Simulation summary

Task: estimate the r²SCAN+rVV10 result for monoclinic InAs2Se6 [C2/c].
Answer: magnetic moment 0.00 μB per formula unit

Q: What does r²SCAN+rVV10 give for hexagonal Cs3OCl [P63/mmc]?
A: The magnetic moment is 0.00 μB per formula unit.

Q: What does PBE give for trigonal Ho2O2S [P-3m1] (remark: other calculations of this phase find no net moment)?
A: The magnetic moment is 8.0 μB per formula unit.

Q: What does r2SCAN give for D03 Fe3Ga [Fm-3m]?
A: The magnetic moment is 7.65 μB per formula unit.